Computed values

crystal & symmetry & system & functional & result \\
\hline
CsRbHCl(11$\bar{2}$0) & R3m & 4.5 Å film & PBEsol+D3(BJ) & surface ionization energy 3.49 eV \\
Ag$_{2}$HgSnS$_{4}$ & I$\bar{4}$2m & - & HSE06 + spin-orbit coupling & electrical conductivity per relaxation time σ/τ of the undoped material at 600 K 0.00040 ×10¹⁸ per Ω m s; electrical conductivity per relaxation time σ/τ of the undoped material at 900 K 0.018 ×10¹⁸ per Ω m s \\